DFT results

[AM05] CaSn2 (space group Fd-3m): volume of the conventional unit cell (Z = 8) = 683.3 Å³, volume per atom = 28.47 Å³
[DFT-r2SCAN] 2H-TaSe2: cell volume = 140.5 Å³, number of atoms in the cell = 6
[Stillinger-Weber (force field)] CdZnSe2 (space group R3m): volume of the conventional unit cell (hexagonal axes) = 300.9 Å³, number of formula units Z = 3
[r2SCAN+rVV10] clinopyroxene MgGeO3 (space group C2/c): cell volume V (40 atoms) = 430.4 Å³, volume per atom = 10.76 Å³
[r2SCAN+rVV10] AgTa3V2O13 (space group C2): unit cell volume = 462.1 Å³, number of formula units Z = 2
[DFT (LDA)] Cs2TlAlCl6 (space group Fm-3m): cell volume = 1134 Å³, number of atoms in the cell = 40
[r2SCAN+SOC] La2Au (space group Immm): unit-cell volume (Z = 2) = 194.4 Å³
[DFT-HSE06] SrNiGa6 (space group P4/mmm): cell volume (Z = 1) = 148.0 Å³, volume per atom = 18.50 Å³